{"compound": "Y3RuZn", "space_group": "Fmmm", "method": "r²SCAN", "spectral width of the hyperbolic regime [eV]": 0.00, "mean interband ε″ (800–2500 nm)": 37}
{"compound": "Mg6Ir2Au", "space_group": "P-3m1", "method": "r²SCAN", "spectral width of the hyperbolic regime [eV]": 0.00, "mean interband ε″ (800–2500 nm)": 41}
{"compound": "Fe3Zn4", "space_group": "I4/mmm", "method": "r²SCAN", "spectral width of the hyperbolic regime [eV]": 0.00, "mean interband ε″ (800–2500 nm)": 34}
{"compound": "LaPd2Al", "space_group": "P6_3/mmc", "method": "r²SCAN", "spectral width of the hyperbolic regime [eV]": 0.00, "mean interband ε″ (800–2500 nm)": 30}
{"compound": "La3Ni4Cu2", "space_group": "C2/m", "method": "r²SCAN", "spectral width of the hyperbolic regime [eV]": 0.00, "mean interband ε″ (800–2500 nm)": 32}
{"compound": "Ca2Ag2Ga3", "space_group": "C2/m", "method": "r²SCAN", "spectral width of the hyperbolic regime [eV]": 0.00, "mean interband ε″ (800–2500 nm)": 42}
{"compound": "Ba2Pt4Ga3Sn", "space_group": "P-4m2", "method": "r²SCAN", "spectral width of the hyperbolic regime [eV]": 0.00, "mean interband ε″ (800–2500 nm)": 36}
{"compound": "Ca2Sn3", "space_group": "P4/mbm", "method": "r²SCAN", "spectral width of the hyperbolic regime [eV]": 0.00, "mean interband ε″ (800–2500 nm)": 28}
{"compound": "Ti2W3Si4", "space_group": "P21/c", "method": "r²SCAN", "spectral width of the hyperbolic regime [eV]": 0.00, "mean interband ε″ (800–2500 nm)": 51}
{"compound": "La5NiZn4", "space_group": "P4/mmm", "method": "r²SCAN", "spectral width of the hyperbolic regime [eV]": 0.00, "mean interband ε″ (800–2500 nm)": 35}
{"compound": "Mg2Zn", "space_group": "P6222", "method": "r²SCAN", "spectral width of the hyperbolic regime [eV]": 0.00, "mean interband ε″ (800–2500 nm)": 75}
{"compound": "SrPtAs", "space_group": "P6_3/mmc", "method": "r²SCAN", "spectral width of the hyperbolic regime [eV]": 0.77, "mean interband ε″ (800–2500 nm)": 9.4}
{"compound": "Mg2Cu2Ga", "space_group": "Immm", "method": "r²SCAN", "spectral width of the hyperbolic regime [eV]": 0.00, "mean interband ε″ (800–2500 nm)": 40}
{"compound": "SrZn2Sn2", "space_group": "I4/mmm", "method": "r²SCAN", "spectral width of the hyperbolic regime [eV]": 0.49, "mean interband ε″ (800–2500 nm)": 24}
{"compound": "Y4ZnIn3", "space_group": "P4/mmm", "method": "r²SCAN", "spectral width of the hyperbolic regime [eV]": 0.00, "mean interband ε″ (800–2500 nm)": 29}
{"compound": "Sc10PdAg3", "space_group": "P6_3/mmc", "method": "r²SCAN", "spectral width of the hyperbolic regime [eV]": 0.00, "mean interband ε″ (800–2500 nm)": 38}
{"compound": "In2Ga4Al", "space_group": "Cmmm", "method": "r²SCAN", "spectral width of the hyperbolic regime [eV]": 0.00, "mean interband ε″ (800–2500 nm)": 99}
{"compound": "Y2Rh4Sn3", "space_group": "Cmce", "method": "r²SCAN", "spectral width of the hyperbolic regime [eV]": 0.00, "mean interband ε″ (800–2500 nm)": 39}
{"compound": "Ba2MgPd4Bi3", "space_group": "P-4m2", "method": "r2SCAN+rVV10", "spectral width of the hyperbolic regime [eV]": 0.00, "mean interband ε″ (800–2500 nm)": 28}
{"compound": "LaY2Ni4In2", "space_group": "C2/m", "method": "r²SCAN", "spectral width of the hyperbolic regime [eV]": 0.00, "mean interband ε″ (800–2500 nm)": 37}
{"compound": "HfVFe", "space_group": "Imma", "method": "r²SCAN", "spectral width of the hyperbolic regime [eV]": 0.00, "mean interband ε″ (800–2500 nm)": 35}
{"compound": "AuZn11In", "space_group": "C2/m", "method": "r²SCAN", "spectral width of the hyperbolic regime [eV]": 0.00, "mean interband ε″ (800–2500 nm)": 90}
{"compound": "Y3Ni7Zn2", "space_group": "R-3m", "method": "r²SCAN", "spectral width of the hyperbolic regime [eV]": 0.00, "mean interband ε″ (800–2500 nm)": 57}
{"compound": "Zr3Ir2Cu", "space_group": "Cmmm", "method": "r²SCAN", "spectral width of the hyperbolic regime [eV]": 0.00, "mean interband ε″ (800–2500 nm)": 40}
{"compound": "Sc5PSe5", "space_group": "C2/m", "method": "r²SCAN", "spectral width of the hyperbolic regime [eV]": 0.00, "mean interband ε″ (800–2500 nm)": 5.3}
{"compound": "La4AsPS2", "space_group": "P2/m", "method": "r2SCAN+rVV10", "spectral width of the hyperbolic regime [eV]": 0.00, "mean interband ε″ (800–2500 nm)": 0.81}
{"compound": "Ca5Al2", "space_group": "Ibam", "method": "r²SCAN", "spectral width of the hyperbolic regime [eV]": 0.00, "mean interband ε″ (800–2500 nm)": 34}
{"compound": "Ba2Mg6Al", "space_group": "C2/m", "method": "r²SCAN", "spectral width of the hyperbolic regime [eV]": 0.00, "mean interband ε″ (800–2500 nm)": 43}
{"compound": "Nd2Ni2In", "space_group": "P4/mbm", "method": "r²SCAN", "spectral width of the hyperbolic regime [eV]": 0.00, "mean interband ε″ (800–2500 nm)": 44}
{"compound": "YNi2Ga", "space_group": "Pmma", "method": "r²SCAN", "spectral width of the hyperbolic regime [eV]": 0.00, "mean interband ε″ (800–2500 nm)": 46}
{"compound": "YNiZnGa2", "space_group": "I-4m2", "method": "r²SCAN", "spectral width of the hyperbolic regime [eV]": 0.00, "mean interband ε″ (800–2500 nm)": 25}
{"compound": "Ca2Rh3IrGa4", "space_group": "P-4m2", "method": "r²SCAN", "spectral width of the hyperbolic regime [eV]": 0.00, "mean interband ε″ (800–2500 nm)": 43}